Calculations on Ag16Zn8Si8Se31S (space group P1) with r2SCANh yield a conventional cell volume of 1535 Å³, a number of formula units Z of 1 and a volume per atom of 23.99 Å³.
With PBEsol+D3(BJ)-ATM, we obtain for K4WO5 (space group I4) a volume of the conventional unit cell (Z = 2) of 330.2 Å³.
Calculations on Mg2SeS (space group P4/mmm) with r2SCAN+rVV10 yield a cell volume V (4 atoms) of 75.64 Å³.
With DFT (PBE), we obtain for CsCl-type CuSc a conventional cell volume (2 atoms) of 34.66 Å³.